Q: What does r2SCAN meta-GGA give for tetragonal NaGdTiO₄ [P4/nmm]?
A: The unit cell volume is 175.6 Å³ and the number of formula units Z is 2.

Task: estimate the DFT (PBEsol) result for BaCdAu2Ag [F222].
Answer: unit cell volume 477.6 Å³ and number of formula units Z 4